Ge2 Mn1 [I4/mcm] by r2SCAN → unit cell volume (Z = 4) 182.4 Å³
O6 Sc1 Sn2 Ta1 [Fm3̄m] by r2SCAN → conventional cell volume 534.6 Å³, number of formula units Z 4, volume per atom 13.36 Å³